Computed values

LiCu2PS4 (space group Pmn21)
functional: DFT-r2SCAN
unit cell volume: 286.4 Å³
number of formula units Z: 2

FeB-type hafnium monosilicide
functional: PET-OMAD-S (machine-learned potential)
unit cell volume: 133.8 Å³
number of formula units Z: 4

TiTaRh2 (space group P4/mmm, #123)
functional: DFT-r2SCAN
unit cell volume (4 atoms): 60.88 Å³

BeZn3Te4 (space group R3m)
functional: PET-OMAD-S (machine-learned potential)
unit cell volume (hexagonal axes): 637.1 Å³
number of formula units Z: 3
volume per atom: 26.55 Å³

Na2CaSnS4 (space group I-4, #82)
functional: DFT-r2SCAN
unit cell volume: 459.2 Å³
number of atoms in the cell: 16

Ca3Al2Ge3 (space group Cmcm, #63)
functional: DFT-r2SCAN
unit cell volume (32 atoms): 729.0 Å³
volume per atom: 22.78 Å³

Cs2AgNbS4 (space group Fddd, #70)
functional: DFT-HSE06
unit cell volume (64 atoms): 2179 Å³

NaFe3Pt2O9 (space group P63/mcm, #193)
functional: r2SCAN+U
unit cell volume (30 atoms): 333.0 Å³

TiTaMoRh (space group F-43m, #216)
functional: r2SCAN+SOC
unit cell volume (16 atoms): 249.9 Å³

barium gallate (space group Cm, #8)
functional: r2SCANh
unit cell volume: 431.5 Å³
number of formula units Z: 4

Ru3Cu (space group Pmm2, #25)
functional: r2SCAN+rVV10
unit cell volume (Z = 1): 52.30 Å³

Zr2Au2GaAl (space group P-6m2, #187)
functional: DFT-PBEsol
unit cell volume (6 atoms): 106.8 Å³

CsHgScS3 (space group Cmcm)
functional: r2SCAN+rVV10
unit cell volume: 630.5 Å³
number of atoms in the cell: 24
volume per atom: 26.27 Å³

MgHgZn2Te4 (space group I-42m, #121)
functional: DFT-PBEsol
unit cell volume: 492.4 Å³
number of formula units Z: 2

Ba4Hg (space group I4/m, #87)
functional: BEEF-vdW
unit cell volume (10 atoms): 523.1 Å³

Ta3CrC2 (space group P63/mmc, #194)
functional: DFT-PBE
unit cell volume (12 atoms): 152.6 Å³